Computed values

r²SCAN with spin–orbit coupling run on Ba2SiTe4 in P21/m finished: undoped conductivity over relaxation time (best conducting, 600 K) = 4.2e-05 ×10¹⁸ per Ω m s, undoped conductivity over relaxation time (best conducting, 900 K) = 0.0049 ×10¹⁸ per Ω m s, undoped conductivity over relaxation time (second, 600 K) = 1.3e-05 ×10¹⁸ per Ω m s, undoped conductivity over relaxation time (second, 900 K) = 0.0014 ×10¹⁸ per Ω m s, undoped conductivity over relaxation time (third, 600 K) = 5.5e-06 ×10¹⁸ per Ω m s, undoped conductivity over relaxation time (third, 900 K) = 0.00059 ×10¹⁸ per Ω m s
r²SCAN+rVV10 run on GeSbTe3 in R3m, +3% biaxial strain in the (0001) plane finished: strain normal to the (0001) plane = -3.617 %
r²SCAN and r²SCAN+rVV10 run on In₄Ba₅Te₄S₇ in Imm2, orthorhombic finished: electronic permittivity = 5.89, ionic permittivity = 5.86, refractive index = 2.43, birefringence = 0.205, reflectance below the gap = 0.173, electronic polarisability = 93.5 Å³ per formula unit
r²SCAN+rVV10 run on CrPO₅ in Cc, monoclinic, vanadium on the chromium site, 1 in 4 finished: net spin moment of the cell = 3 μB, largest spin moment on one atom = 0.846 μB